Simulation summary

Task: estimate the DFT (r2SCAN) result for Ti2V2CN3 in Pm.
Answer: mean distance between the titanium site and the 6 closest atoms 2.102 Å